Computed values

We ran r²SCAN on the La-Ni compound La2Ni (Cmcm) and found that its Im ε_inter at ħω = 0.5 eV is 87, its Im ε_inter at ħω = 0.75 eV is 60, its Im ε_inter at ħω = 1 eV is 43, its Im ε_inter at ħω = 1.25 eV is 38, its Im ε_inter at ħω = 1.5 eV is 29 and its Im ε_inter at ħω = 2 eV is 18.
We ran r²SCAN on the Er-Mg-Ag compound ErMgAg (P-62m) and found that its Im ε_inter at ħω = 0.5 eV is 105, its Im ε_inter at ħω = 0.75 eV is 49, its Im ε_inter at ħω = 1 eV is 28, its Im ε_inter at ħω = 1.25 eV is 20, its Im ε_inter at ħω = 1.5 eV is 19 and its Im ε_inter at ħω = 2 eV is 16.
When the scandium nickel phosphide ScNi6P4 (P-6m2) is calculated with r²SCAN, the Im ε_inter at ħω = 0.5 eV is 69, the Im ε_inter at ħω = 0.75 eV is 52, the Im ε_inter at ħω = 1 eV is 31, the Im ε_inter at ħω = 1.25 eV is 24, the Im ε_inter at ħω = 1.5 eV is 17 and the Im ε_inter at ħω = 2 eV is 14.
When the Y-Ni-Sn compound YNi4Sn (Cmmm) is calculated with r²SCAN, the Im ε_inter at ħω = 0.5 eV is 100, the Im ε_inter at ħω = 0.75 eV is 49, the Im ε_inter at ħω = 1 eV is 38, the Im ε_inter at ħω = 1.25 eV is 30, the Im ε_inter at ħω = 1.5 eV is 23 and the Im ε_inter at ħω = 2 eV is 15.
When Bi3SbTe4Y8 (R-3m) is calculated with r2SCAN+rVV10, the Im ε_inter at ħω = 3 eV is 9.3 and the Im ε_inter at ħω = 5 eV is 9.8.
We ran r2SCAN+rVV10 on the calcium lanthanum arsenide CaLa4As5 (Immm) and found that its Im ε_inter at ħω = 0.5 eV is 19, its Im ε_inter at ħω = 0.75 eV is 5.7, its Im ε_inter at ħω = 1 eV is 6.5, its Im ε_inter at ħω = 1.25 eV is 7.4, its Im ε_inter at ħω = 1.5 eV is 7.6 and its Im ε_inter at ħω = 2 eV is 5.8.
We ran r2SCAN+rVV10 on PdNTe (P21/c) and found that its Im ε_inter at ħω = 0.5 eV is 11, its Im ε_inter at ħω = 0.75 eV is 18, its Im ε_inter at ħω = 1 eV is 18, its Im ε_inter at ħω = 1.25 eV is 18, its Im ε_inter at ħω = 1.5 eV is 19 and its Im ε_inter at ħω = 2 eV is 8.8.
When the Y-Pt-Zn compound YPtZn11 (C2/m) is calculated with r²SCAN, the Im ε_inter at ħω = 3 eV is 17 and the Im ε_inter at ħω = 5 eV is 6.1.
We ran r²SCAN on the Y-Zn-Al compound Y4ZnAl12 (Im-3m) and found that its Im ε_inter at ħω = 3 eV is 16 and its Im ε_inter at ħω = 5 eV is 7.0.
We ran r²SCAN on SrY4Rh5 (P4/mmm) and found that its Im ε_inter at ħω = 3 eV is 9.0 and its Im ε_inter at ħω = 5 eV is 8.6.
We ran r²SCAN on the tantalum ruthenium phosphide TaRu3P2 (Pmc2_1) and found that its Im ε_inter at ħω = 3 eV is 20 and its Im ε_inter at ħω = 5 eV is 11.
When the Ba-In-Sn compound Ba3In2Sn9 (Immm) is calculated with r²SCAN, the Im ε_inter at ħω = 0.5 eV is 82, the Im ε_inter at ħω = 0.75 eV is 65, the Im ε_inter at ħω = 1 eV is 48, the Im ε_inter at ħω = 1.25 eV is 37, the Im ε_inter at ħω = 1.5 eV is 32 and the Im ε_inter at ħω = 2 eV is 23.
We ran r²SCAN on the Ni-Ir-In compound NiIr4In5 (P4/mmm) and found that its Im ε_inter at ħω = 0.5 eV is 52, its Im ε_inter at ħω = 0.75 eV is 32, its Im ε_inter at ħω = 1 eV is 18, its Im ε_inter at ħω = 1.25 eV is 18, its Im ε_inter at ħω = 1.5 eV is 15 and its Im ε_inter at ħω = 2 eV is 12.
When the Sr-Mg-In compound Sr2MgIn3 (Fmmm) is calculated with r²SCAN, the Im ε_inter at ħω = 3 eV is 9.6 and the Im ε_inter at ħω = 5 eV is 3.5.
We ran r²SCAN on Hf4PdGa (I422) and found that its Im ε_inter at ħω = 0.5 eV is 92, its Im ε_inter at ħω = 0.75 eV is 76, its Im ε_inter at ħω = 1 eV is 50, its Im ε_inter at ħω = 1.25 eV is 42, its Im ε_inter at ħω = 1.5 eV is 26 and its Im ε_inter at ħω = 2 eV is 16.
We ran r²SCAN on the Zr-Ir compound Zr2Ir (Pnma) and found that its Im ε_inter at ħω = 0.5 eV is 48, its Im ε_inter at ħω = 0.75 eV is 35, its Im ε_inter at ħω = 1 eV is 30, its Im ε_inter at ħω = 1.25 eV is 29, its Im ε_inter at ħω = 1.5 eV is 26 and its Im ε_inter at ħω = 2 eV is 20.
When the nickel copper antimonide Ni5CuSb2 (I4/mmm) is calculated with r²SCAN, the Im ε_inter at ħω = 3 eV is 9.8 and the Im ε_inter at ħω = 5 eV is 8.6.
We ran r2SCAN+rVV10 on michenerite (BiPdTe) and found that its Im ε_inter at ħω = 3 eV is 16 and its Im ε_inter at ħω = 5 eV is 4.9.
We ran r²SCAN on the Ti-Ni-Cu compound TiNi2Cu (Pmmn) and found that its Im ε_inter at ħω = 0.5 eV is 40, its Im ε_inter at ħω = 0.75 eV is 35, its Im ε_inter at ħω = 1 eV is 35, its Im ε_inter at ħω = 1.25 eV is 34, its Im ε_inter at ħω = 1.5 eV is 28 and its Im ε_inter at ħω = 2 eV is 30.
We ran r²SCAN on the V-Fe-Co compound V6FeCo (Pm-3) and found that its Im ε_inter at ħω = 3 eV is 18 and its Im ε_inter at ħω = 5 eV is 11.
We ran r²SCAN on the Sr-Cu-In compound SrCuIn (P2_1/m) and found that its Im ε_inter at ħω = 3 eV is 8.8 and its Im ε_inter at ħω = 5 eV is 3.8.
We ran r²SCAN on the Zn-Ga compound ZnGa11 (P6/mmm) and found that its Im ε_inter at ħω = 0.5 eV is 273, its Im ε_inter at ħω = 0.75 eV is 132, its Im ε_inter at ħω = 1 eV is 100, its Im ε_inter at ħω = 1.25 eV is 50, its Im ε_inter at ħω = 1.5 eV is 31 and its Im ε_inter at ħω = 2 eV is 13.
When the rhodium bismuth arsenide RhBiAs (P2_1/c) is calculated with r²SCAN, the Im ε_inter at ħω = 0.5 eV is 21, the Im ε_inter at ħω = 0.75 eV is 23, the Im ε_inter at ħω = 1 eV is 24, the Im ε_inter at ħω = 1.25 eV is 25, the Im ε_inter at ħω = 1.5 eV is 23 and the Im ε_inter at ħω = 2 eV is 27.
We ran r²SCAN on HoNiB4 (I4/mmm) and found that its Im ε_inter at ħω = 0.5 eV is 46, its Im ε_inter at ħω = 0.75 eV is 40, its Im ε_inter at ħω = 1 eV is 23, its Im ε_inter at ħω = 1.25 eV is 22, its Im ε_inter at ħω = 1.5 eV is 21 and its Im ε_inter at ħω = 2 eV is 17.